Simulation summary

- Hf2Pt2Sn [P4/mbm]: PBE magnetization M 0.00 μB/atom
- BaWO4 [I41/amd]: HSE06 magnetization M 0.00 μB/atom
- monoclinic TbNbO4: PBE (remark: 4f moments left out) magnetization M 0.00 μB/atom
- Ta2TeSe3 [Pm]: r2SCAN+rVV10 (remark: the magnetic order is undecided) magnetization M 0.00 μB/atom